Computed values

With PBE0, we obtain for pyrite-type MnTe2 a unit cell volume of 341.5 Å³ and a number of formula units Z of 4.
Calculations on ZrHfCN (P4/mmm) with PBEsol yield a volume of the conventional unit cell (Z = 1) of 48.10 Å³.
Calculations on SrTlGaP2 (#12) with r2SCAN50+SOC yield a unit-cell volume of 481.9 Å³ and a number of atoms in the cell of 20.
Calculations on Rb2ScGaF6 (#225) with r2SCAN yield a volume of the unit cell (Z = 4) of 719.6 Å³.
With GFN1-xTB (tight binding), we obtain for Si5Ge3 (#215) a volume of the unit cell (8 atoms) of 182.7 Å³.
Calculations on Th2Zn2In (Cmmm) with r2SCAN yield a volume of the conventional unit cell of 242.8 Å³ and a number of formula units Z of 2.
Calculations on Ca2PtAuN (#123) with PBEsol yield a unit cell volume of 93.67 Å³ and a number of atoms in the cell of 5.
Calculations on Ag5Li4 (#139) with r2SCAN yield a unit-cell volume of 318.0 Å³ and a number of atoms in the cell of 18.
Calculations on GaIn3Sb2PAs (#6) with PBEsol yield a unit cell volume (8 atoms) of 232.7 Å³ and a volume per atom of 29.09 Å³.
Calculations on 9R-CsNiF3 with r2SCAN+U yield a cell volume V (hexagonal axes) of 729.9 Å³ and a number of formula units Z of 9.
Calculations on Ga7P5As2 (I-4m2) with MACE-MPA-0+D3(BJ) (machine-learned potential) yield a unit cell volume of 586.8 Å³ and a number of formula units Z of 2.
With optB88-vdW, we obtain for YRu2Si2 (#139) a volume of the conventional unit cell (10 atoms) of 167.4 Å³.
Calculations on CaTaN2 (R-3m) with r2SCAN yield a unit cell volume (hexagonal axes) of 145.1 Å³ and a number of formula units Z of 3.
With PBEsol, we obtain for Y3LuCo4C4 (I-42m) a cell volume of 345.4 Å³ and a number of formula units Z of 2.
Calculations on TiCrSb2 (P-3m1) with PBEsol yield a unit cell volume (Z = 1) of 80.94 Å³ and a volume per atom of 20.24 Å³.
With PET-OMat-S (machine-learned potential), we obtain for MnCo3Ga2 (#123) a unit-cell volume (Z = 1) of 70.98 Å³.
Calculations on Zr5Sn3N (#193) with PBE yield a cell volume V (Z = 2) of 360.4 Å³ and a volume per atom of 20.02 Å³.
With r2SCAN, we obtain for V3Zn2Ga7 (#123) a unit-cell volume (12 atoms) of 170.4 Å³ and a volume per atom of 14.20 Å³.
Calculations on HfTi2B6 (#191) with HSE06 yield a unit cell volume (9 atoms) of 80.39 Å³.
Calculations on Ag2HgSnTe4 (#25) with SevenNet-0 (machine-learned potential) yield a conventional cell volume (8 atoms) of 281.5 Å³ and a volume per atom of 35.19 Å³.
Calculations on TiNbPt8 (#166) with r2SCAN yield a unit cell volume (hexagonal axes) of 1843 Å³ and a number of formula units Z of 12.
Calculations on Li2HfP2 (#164) with HSE03 yield a unit cell volume of 83.52 Å³ and a number of formula units Z of 1.
With r2SCAN+rVV10, we obtain for CaNiN (#131) a conventional cell volume of 86.64 Å³, a number of atoms in the cell of 6 and a volume per atom of 14.44 Å³.
With r2SCAN+rVV10, we obtain for MgMoO3(SeO3) (#4) a unit-cell volume of 221.6 Å³ and a number of formula units Z of 2.
With vdW-DF2, we obtain for Ru3Pt (Pmm2) a conventional cell volume (Z = 1) of 62.12 Å³.
With r2SCAN, we obtain for KLi2SbSe2S2 (Fmm2) a cell volume V (32 atoms) of 824.1 Å³.
Calculations on SiC (C2/c) with RPBE yield a unit cell volume (Z = 8) of 179.1 Å³.
Calculations on Mg2NBr (#166) with r2SCAN yield a conventional cell volume (hexagonal axes) of 182.0 Å³ and a number of atoms in the cell of 12.
Calculations on Pd6AuZn2 (#69) with PBEsol yield a cell volume (Z = 4) of 522.0 Å³ and a volume per atom of 14.50 Å³.
With r2SCAN, we obtain for ScHf6N (C2/c) a unit cell volume (32 atoms) of 642.6 Å³ and a volume per atom of 20.08 Å³.
Calculations on BaMoO4 (#63) with LDA yield a unit-cell volume (24 atoms) of 427.5 Å³ and a volume per atom of 17.81 Å³.
With PBEsol, we obtain for ZrWC2 (#187) a volume of the unit cell (Z = 1) of 46.22 Å³.